Simulation summary

## K4CrO5 [I4, no. 79]
DFT-r2SCAN results
shortest Cr–O bond length: 1.66 Å
shortest K–O bond length: 2.57 Å

## SrCuZnAl [R3m, no. 160]
DFT-r2SCAN results
shortest Cu–Al bond length: 2.50 Å
shortest Zn–Al bond length: 2.56 Å
shortest Sr–Cu bond length: 3.09 Å

## Ca2MnPd7P3 [I-4m2, no. 119]
DFT-r2SCAN results
shortest Pd–P bond length: 2.30 Å
shortest Mn–Pd bond length: 2.78 Å
shortest Pd–Pd distance: 2.78 Å
shortest Ca–P bond length: 3.04 Å

## Y8C3OSe4 [R-3m, no. 166]
DFT-r2SCAN results
shortest Y–C bond length: 2.52 Å
shortest Y–O bond length: 2.57 Å
shortest Y–Se bond length: 2.86 Å

## Ba3Pd4Al2 [C2/m, no. 12]
DFT-r2SCAN results
shortest Pd–Al bond length: 2.54 Å
shortest Ba–Pd bond length: 3.30 Å

## C20H10Cl2N2O2 [P-1, no. 2]
r2SCAN+rVV10 results
shortest H–N bond length: 1.02 Å
shortest C–H bond length: 1.08 Å
shortest C–O bond length: 1.25 Å
shortest C–N bond length: 1.36 Å
shortest C–C distance: 1.37 Å
shortest C–Cl bond length: 1.73 Å

## AgSnGe2Se4 [Fmm2, no. 42]
DFT-r2SCAN results
shortest Ge–Se bond length: 2.61 Å
shortest Sn–Se bond length: 2.79 Å
shortest Ag–Se bond length: 2.80 Å

## Rb2WF7 [C2/c, no. 15]
r2SCAN+U results
shortest W–F bond length: 1.92 Å
shortest Rb–F bond length: 2.73 Å

## Na3HfF7 [Cm, no. 8]
DFT-r2SCAN results
shortest Hf–F bond length: 2.04 Å
shortest Na–F bond length: 2.24 Å

## C20H6F10N2 [P-1, no. 2]
r2SCAN+rVV10 results
shortest C–H bond length: 1.08 Å
shortest C–N bond length: 1.28 Å
shortest C–F bond length: 1.33 Å
shortest C–C distance: 1.38 Å

## La2RhCuAs2O2 [P-4m2]
DFT-r2SCAN results
shortest La–O bond length: 2.39 Å
shortest Cu–As bond length: 2.43 Å
shortest Rh–As bond length: 2.43 Å

## sillenite-type Bi12TiO20
DFT-r2SCAN results
shortest Ti–O bond length: 1.83 Å
shortest Bi–O bond length: 2.08 Å

## BaYZn2Ge2 [P-3m1, no. 164]
DFT-r2SCAN results
shortest Zn–Ge bond length: 2.46 Å
shortest Y–Zn bond length: 3.12 Å
shortest Ba–Ge bond length: 3.54 Å

## Pb2CoWO6 [C2/m]
r2SCAN+U results
shortest W–O bond length: 1.92 Å
shortest Co–O bond length: 2.11 Å
shortest Pb–O bond length: 2.59 Å

## K3BiBr6 [P21/c]
r2SCAN+rVV10 results
shortest Bi–Br bond length: 2.86 Å
shortest K–Br bond length: 3.18 Å

## La4In5Ge2 [P2/m, no. 10]
DFT-r2SCAN results
shortest Ge–Ge distance: 2.51 Å
shortest In–Ge bond length: 2.78 Å
shortest In–In distance: 3.00 Å
shortest La–Ge bond length: 3.23 Å